Calculations on MoReRuB [Amm2] with DFT-r2SCAN yield a unit-cell volume of 196.8 Å³, a number of atoms in the cell of 16 and a volume per atom of 12.30 Å³.